DFT results

rhombohedral CaY2ZrO6 (R3), at a temperature of 600 K by r2SCAN meta-GGA -> frequency below which heat is carried (50%) 64 cm-1, frequency below which heat is carried (90%) 164 cm-1
Pt(111)/single-layer ZrS2 junction by r2SCAN+rVV10 -> unrelaxed work of separation 1.314 J/m², spacing 2.166 Å, work function of the contact 5.838 eV, change of vacuum level on adding the sheet -0.311 eV
hexagonal NbAuZn4 (P6/mmm) by r2SCAN meta-GGA (remark: metallic, and in good metals electrons carry most of the heat) -> bulk over shear modulus 2.62, longitudinal sound speed 4.39 km/s, transverse sound speed 2.21 km/s, mean sound speed 2.48 km/s, Debye temperature 298 K, minimum lattice thermal conductivity 0.80 W/(m K)
Zr2FePtSb2 (I-42d), holes by r2SCAN+SOC (remark: The undoped crystal's own electrons and holes change the coefficient by 10 μV/K or more up to 10¹⁸ per cm³ at 900 K, and the second set's often at heavier doping and lower temperature too. Those values hang on the gap, and on giving electrons and holes the same relaxation time. HSE06 gives these bands a gap of 1.54 eV) -> Seebeck coefficient at 900 K (doping 1e+18 per cm³) 504 μV/K, Seebeck coefficient at 900 K (doping 1e+19 per cm³) 619 μV/K, Seebeck coefficient at 900 K (doping 1e+20 per cm³) 427 μV/K, Seebeck coefficient at 900 K (doping 1e+21 per cm³) 232 μV/K
Ta3In, (110) film, about 7 Å thick, with Pb for the outermost In by DFT (PBEsol) -> mean distance to the nearest neighbour 2.794 Å, height between the outermost atoms 5.913 Å, distance from a replaced site to the nearest atom of the rest of the film 3.050 Å
Li3Y2BiSe6 (C2/m) by r2SCAN shifted to the HSE06 gap+SOC -> refractive index at long wavelengths 2.75, electronic permittivity 7.56, refractive index at 589 nm 3.11, birefringence at long wavelengths 0.118, birefringence at 589 nm 0.177, onset of direct absorption at 1 per μm 2.60 eV
cubic Cs2RbAsF6 (Fm-3m), [110] axis strained uniaxially by +1.6% by r2SCAN meta-GGA -> lowest optical phonon at the zone centre (negative if imaginary) -78.19 cm⁻¹
rhombohedral Ba2NF (R-3m) by r2SCAN meta-GGA -> rms displacement at 298 K (Ba, c) 0.105 Å, rms displacement at 298 K (Ba, perpendicular to c) 0.111 Å, rms displacement at 298 K (N, c) 0.148 Å, rms displacement at 298 K (N, perpendicular to c) 0.131 Å, rms displacement at 298 K (F, c) 0.144 Å, rms displacement at 298 K (F, perpendicular to c) 0.166 Å
LaPtInGa2 (P4/nmm) by r2SCAN meta-GGA -> quadrupole coupling size (In) 187 MHz, highest NQR line (In) 31.1 MHz
YSc3Ag4 (P4/mmm) by r2SCAN meta-GGA -> bulk modulus 84 GPa
tetragonal Cs2MoF5 (P4/mmm), -0.75% (001) biaxial strain by PET-OMat-S (machine-learned potential) (remark: not the ground state) -> lowest optical phonon at the zone centre (negative if imaginary) 38.46 cm⁻¹
bixbyite In2O3 (Ia-3), Zn on In's site, site 24d at 0.28 0 0.25 by r2SCAN with HSE06 band edges -> unpaired electrons (charge +2) 1, unpaired electrons (charge +1) 0.00, unpaired electrons (charge 0) 1, unpaired electrons (charge -1) 0.00